Crystal	Symmetry	Case	Method	Remark	Result
tetragonal MgNi2Pd5	P4/mmm	(113) surface plane	DFT-r2SCAN	-	work function 4.48 eV
orthorhombic ZrPdSi	Pnma	-	DFT-HSE06	-	theoretical band gap 0.00 eV
monoclinic BaSr2Al2As4	C2/m	-	r²SCAN + spin-orbit coupling	-	valence spin splitting 0.00 meV; valence spin splitting coefficient α 0.00 eV Å; conduction spin splitting 0.00 meV; conduction spin splitting coefficient α 0.00 eV Å
bilayer with MoS2 on top of BiClTe	-	-	HSE06 with r²SCAN's spin-orbit shift	-	theoretical lower sheet's gap 1.54 eV; theoretical upper sheet's gap 2.07 eV
rhombohedral Ga5N2As2Sb	R3m	-	DFT-PBEsol	-	elastic constant C44 33.24 GPa; Poisson's ratio (Hill average) 0.334; longitudinal speed of sound in a polycrystal 4.562 km/s; transverse speed of sound in a polycrystal 2.278 km/s; elastic Debye temperature 286.0 K
orthorhombic RbIO3	Pmn21	-	DFT-PBEsol	without LO-TO splitting	top optical phonon 764 cm⁻¹
orthorhombic ZrSnS3	Pnma	tin-on-zirconium antisite defect	r²SCAN+rVV10 with HSE06 band edges	-	emission width at 300 K (hole capture at charge -1) 0.34 eV
tetragonal Pd2Ag2Al	I4/mmm	(110) surface plane	DFT-PBEsol	-	surface energy 1.43 J/m²
monoclinic BeAs2	P21/c	(100) surface plane, 8.4 Å film	PBEsol+D3(BJ)	-	surface electron affinity 3.68 eV
orthorhombic Hg2Zn2O2(SeO4)2·H2O	Pbcm	-	DFT-r2SCAN	-	mean Bader basin volume (Hg) 21.2 Å³; mean Bader basin volume (Zn) 8.9 Å³; mean Bader basin volume (H) 1.5 Å³; mean Bader basin volume (Se) 8.3 Å³; mean Bader basin volume (O) 14.3 Å³
monoclinic RbAuBr4	P21/c	bromine monovacancy, site 4e at 0.46 0.7 0.33, in equilibrium with the phases into which the crystal would decompose	r²SCAN+rVV10 with HSE06 band edges	-	formation energy with Fermi level in mid gap 1.01 eV
tetragonal SnO2(100)/rutile CoF2(100) stack	-	-	r²SCAN+rVV10 with HSE06 band edges	-	valence offset (film less substrate) -1.08 eV; conduction offset (film less substrate) -3.20 eV
trigonal BaNbSbO6	P-31c	tungsten at the antimony position	r²SCAN with HSE06 band edges	further charges may be stable	zero phonon line (hole capture at charge 0) 3.34 eV; relaxation energy (hole capture at charge 0) 0.96 eV; mean phonon energy (hole capture at charge 0) 75 meV; emission peak if radiative (hole capture at charge 0) 2.38 eV; emission width at 300 K (hole capture at charge 0) 0.67 eV
LiPbVCl6	P312	-	r²SCAN+U	-	sizes of spin moments (with spin-orbit coupling, V) 1.76 μB
GaP	-	N migration by the interstitial mechanism, zinc-blende, charge -1	RPA+ on HSE06's orbitals	-	migration barrier (in all three dimensions) 1.97 eV
tetragonal ZnFe2F6	P42/mnm	-	r²SCAN+U	-	distance to the next valence band of its spin 0.00 eV